First-principles data

HSE06, on the structure from r2SCAN, of the electrons alone, at long wavelengths gives orthorhombic PtNiS2 in No. 47 a refractive index in HSE06 of 3.235 and a birefringence in HSE06 of 0.557. HSE06, on the structure from r2SCAN+rVV10, of the electrons alone, at long wavelengths gives hexagonal NaPF6 in No. 173 a refractive index in HSE06 of 1.287 and a birefringence in HSE06 of 0.005. HSE06, on the structure from r2SCAN, of the electrons alone, at long wavelengths predicts that Na5Si(PO4)3 in R32 has a refractive index in HSE06 of 1.548 and a birefringence in HSE06 of 0.006.